DFT (r2SCAN) run on SnV4S8 in F-43m, no. 216 finished: Sn 5s orbital occupancy per atom = 1.2, occupied Sn 5s band centre relative to the VBM = -9.08 eV, Sn 5p orbital occupancy per atom = 1.9, V 3d orbital occupancy per atom = 3.7, occupied V 3d band centre relative to the VBM = -1.93 eV, S 3p orbital occupancy per atom = 4.6
DFT (r2SCAN) run on Th3SnN3 in C2/m finished: Th 6d orbital occupancy per atom = 1.8, occupied Th 6d band center relative to the Fermi level = -3.37 eV, Th 5f orbital occupancy per atom = 0.6, occupied Th 5f band center relative to the Fermi level = -2.49 eV, Sn 5s orbital occupancy per atom = 1.5, occupied Sn 5s band center relative to the Fermi level = -6.91 eV
r2SCAN+U run on BaMn2Ti2O7 in Imm2, no. 44 finished: Ba 5p orbital occupancy per atom = 5.9, occupied Ba 5p band centre relative to the VBM = -11.67 eV, Mn 3d orbital occupancy per atom = 5.2, occupied Mn 3d band centre relative to the VBM = -2.65 eV, Ti 3d orbital occupancy per atom = 2.0, occupied Ti 3d band centre relative to the VBM = -4.21 eV
r2SCAN+rVV10 run on α-oxalic acid (C2H2O4) finished: C 2p orbital occupancy per atom = 1.7, occupied C 2p band centre relative to the VBM = -5.93 eV, H 1s orbital occupancy per atom = 0.4, occupied H 1s band centre relative to the VBM = -7.97 eV, O 2p orbital occupancy per atom = 4.6, occupied O 2p band centre relative to the VBM = -3.75 eV
DFT (r2SCAN) run on CoNiP6 in C2/m finished: Co 3d orbital occupancy per atom = 7.9, occupied Co 3d band center relative to the Fermi level = -3.01 eV, Ni 3d orbital occupancy per atom = 8.7, occupied Ni 3d band center relative to the Fermi level = -3.64 eV, P 3p orbital occupancy per atom = 3.4, occupied P 3p band center relative to the Fermi level = -5.09 eV
r2SCAN+rVV10 run on C24H46Cl2P2Pt in P-1 finished: Cl 3p orbital occupancy per atom = 5.5, occupied Cl 3p band centre relative to the VBM = -2.22 eV
r2SCAN+rVV10 run on Ba3Au4As4 in C2/m, no. 12 finished: As 4p orbital occupancy per atom = 4.2, occupied As 4p band center relative to the Fermi level = -3.36 eV
DFT (r2SCAN) run on ScRuAs in Ima2, no. 46 finished: Sc 3d orbital occupancy per atom = 1.9, occupied Sc 3d band center relative to the Fermi level = -2.72 eV, Ru 4d orbital occupancy per atom = 7.4, occupied Ru 4d band center relative to the Fermi level = -2.47 eV, As 4s orbital occupancy per atom = 1.5, occupied As 4s band center relative to the Fermi level = -12.28 eV
DFT (r2SCAN) run on La3NiRh6Pt2 in R-3m, no. 166 finished: La 5d orbital occupancy per atom = 2.2, occupied La 5d band center relative to the Fermi level = -2.58 eV, La 4f orbital occupancy per atom = 0.2, occupied La 4f band center relative to the Fermi level = -1.75 eV, Ni 3d orbital occupancy per atom = 8.8, occupied Ni 3d band center relative to the Fermi level = -1.50 eV
DFT (r2SCAN) run on Zr5H8 in I4/m, no. 87 finished: Zr 4d orbital occupancy per atom = 3.1, occupied Zr 4d band center relative to the Fermi level = -2.70 eV, H 1s orbital occupancy per atom = 1.1, occupied H 1s band center relative to the Fermi level = -6.20 eV
r2SCAN+rVV10 run on α-BiBr in C2/m finished: Bi 6s orbital occupancy per atom = 1.9, occupied Bi 6s band centre relative to the VBM = -10.42 eV, Bi 6p orbital occupancy per atom = 2.7, Br 4p orbital occupancy per atom = 5.4, occupied Br 4p band centre relative to the VBM = -3.22 eV
DFT (r2SCAN) run on NaSn2(PO4)3 in R-3c, no. 167 finished: O 2p orbital occupancy per atom = 5.1, occupied O 2p band centre relative to the VBM = -2.87 eV